Simulation summary

We ran DFT (r2SCAN) on In2S3 (I41/amd) and found that its electronic permittivity is 6.35, its ionic permittivity is 6.24, its refractive index is 2.52, its birefringence is 0.004, its reflectance below the gap is 0.187 and its electronic polarisability is 18.4 Å³ per formula unit. In experiments on In2S3 (I41/amd), the electronic permittivity is 6.5 (β, 300 K, n-type). In experiments on In2S3 (γ, P-3m1), the refractive index is 3.06 (300 K, As-doped).
We ran DFT (r2SCAN) on LaBiO3 (R3c) and found that its electronic permittivity is 5.09, its ionic permittivity is 18.3, its refractive index is 2.26, its birefringence is 0.047, its reflectance below the gap is 0.149 and its electronic polarisability is 11.8 Å³ per formula unit.
We ran hybrid DFT (HSE06) on Y6ZnGe2S14 (P3) and found that its electronic permittivity is 6.43, its refractive index is 2.54, its birefringence is 0.039, its reflectance below the gap is 0.189 and its electronic polarisability is 74.9 Å³ per formula unit.
When Ba(OCN)I (Pnma) is calculated with hybrid DFT (HSE06), the electronic permittivity is 3.23, the refractive index is 1.80, the birefringence is 0.119, the reflectance below the gap is 0.081 and the electronic polarisability is 12.1 Å³ per formula unit.
We ran DFT (r2SCAN) on YP5 (P21/m) and found that its electronic permittivity is 11.4, its ionic permittivity is 2.01, its refractive index is 3.37, its birefringence is 0.200, its reflectance below the gap is 0.294 and its electronic polarisability is 22.7 Å³ per formula unit.
We ran DFT (r2SCAN) on α-LiNH2 (I-4) and found that its electronic permittivity is 2.60, its ionic permittivity is 3.65, its refractive index is 1.61, its birefringence is 0.012, its reflectance below the gap is 0.055 and its electronic polarisability is 2.60 Å³ per formula unit.
When ThCr2Si2-type BaZn2P2 is calculated with hybrid DFT (HSE06), the electronic permittivity is 9.72, the refractive index is 3.12, the birefringence is 0.189, the reflectance below the gap is 0.265 and the electronic polarisability is 18.9 Å³ per formula unit.
When BaHo2ZnO5 (Pnma) is calculated with hybrid DFT (HSE06), the electronic permittivity is 3.99.
We ran r²SCAN and r²SCAN+rVV10 on antiperovskite Sr3BiN and found that its electronic permittivity is 9.27, its ionic permittivity is 18.7, its refractive index is 3.05, its birefringence is 0.000, its reflectance below the gap is 0.256 and its electronic polarisability is 24.6 Å³ per formula unit.
We ran DFT (r2SCAN) on CaSnP4O12 (C2/c) (remark: has imaginary modes) and found that its electronic permittivity is 2.67, its refractive index is 1.63, its birefringence is 0.038, its reflectance below the gap is 0.058, its electronic polarisability is 23.1 Å³ per formula unit and its highest polar longitudinal frequency is 1336 cm-1.
When CaTiO3 (Imma) is calculated with DFT (r2SCAN) (remark: has imaginary modes), the electronic permittivity is 5.63, the refractive index is 2.37, the birefringence is 0.012, the reflectance below the gap is 0.166, the electronic polarisability is 8.11 Å³ per formula unit and the highest polar longitudinal frequency is 799 cm-1. As measured, CaTiO3 (perovskite, Pnma) has an electronic permittivity of 6.3, a refractive index of 2.34 (mean index) and a size of the birefringence of 0.017 (at 589 nm).
When Mg4Mo2O9 (C2/c) is calculated with hybrid DFT (HSE06), the electronic permittivity is 4.04, the lowest optical vibration at Γ is 84 cm⁻¹ and the highest vibration at Γ, with the longitudinal shift is 863 cm⁻¹.